## N₂TaWZr₂ in P4mm
DFT (r2SCAN) results
unit cell volume: 88.66 Å³
number of atoms in the cell: 6

## CdSe₂Sn in C2/m
HISS results
conventional cell volume: 198.1 Å³
number of formula units Z: 2

## NiAs-type NbS in P63/mmc
DFT (LDA) results
cell volume V (4 atoms): 59.15 Å³
volume per atom: 14.79 Å³

## Ag3InSb2 in Cmcm
r²SCAN+rVV10 results
cell volume V (Z = 4): 553.4 Å³

## HgTe in F-43m
Stillinger-Weber (force field) results
volume of the unit cell: 269.6 Å³
number of atoms in the cell: 8
volume per atom: 33.70 Å³

## O₃₂P₈Sb₇Y in Cm
rev-vdW-DF2 results
volume of the conventional unit cell (96 atoms): 1292 Å³

## LiTaO2 in P63/mmc
HSEsol results
cell volume (Z = 2): 74.08 Å³
volume per atom: 9.260 Å³

## Be₂S₃Zn in Cc
DFT (r2SCAN) results
cell volume: 383.8 Å³
number of formula units Z: 4

## Al4NAsSb2 in P3m1
PET-OMat-S (machine-learned potential) results
volume of the conventional unit cell (8 atoms): 184.3 Å³
volume per atom: 23.04 Å³

## Ti2Si in P4/nmm
DFT (LDA) results
cell volume (Z = 2): 89.32 Å³

## AsBi₂In₆Ti₁₅ in Fmmm
DFT (r2SCAN) results
conventional cell volume (96 atoms): 1756 Å³
volume per atom: 18.29 Å³

## Ba₄Se₃Te in Im-3m
DFT (r2SCAN) results
unit cell volume (16 atoms): 532.4 Å³

## Co2Ni2N in Pmma
DFT (r2SCAN) results
unit-cell volume: 100.4 Å³
number of formula units Z: 2

## AuIn₄Ni₇ in P2/m
DFT-PBEsol results
unit cell volume: 166.2 Å³
number of formula units Z: 1

## zircon-type LuVO4 in I41/amd
DFT (r2SCAN) results
volume of the conventional unit cell (24 atoms): 306.0 Å³
volume per atom: 12.75 Å³

## Cs₃Cu₃P₂ in R-3m
r²SCAN+rVV10 results
unit cell volume (hexagonal axes): 670.1 Å³
number of atoms in the cell: 24

## C₂Hf₃In₂Zr in P3m1
DFT (r2SCAN) results
unit cell volume: 142.3 Å³
number of atoms in the cell: 8

## Li3OCl in Pm-3m
DFT-PBE results
unit-cell volume: 58.65 Å³
number of atoms in the cell: 5

## AlN₂Sc in R-3m
PET-MAD-S 1.6 (machine-learned potential) results
cell volume (hexagonal axes): 234.1 Å³
number of formula units Z: 6

## Br₈IRe₃ in Cm
r²SCAN+rVV10 results
volume of the unit cell: 1481 Å³
number of formula units Z: 4

## MgRh₂W in P4/mmm
DFT (r2SCAN) results
unit cell volume: 59.00 Å³
number of atoms in the cell: 4
volume per atom: 14.75 Å³

## BrCs₂I₄OTa in I4mm
DFT (r2SCAN) results
cell volume V (Z = 2): 749.8 Å³
volume per atom: 41.65 Å³

## TaPCl in Cm
vdW-DF-C09 results
volume of the conventional unit cell (18 atoms): 334.7 Å³

## Cd₆HgSeTe₆ in Cm
DFT (r2SCAN) results
unit cell volume: 960.9 Å³
number of atoms in the cell: 28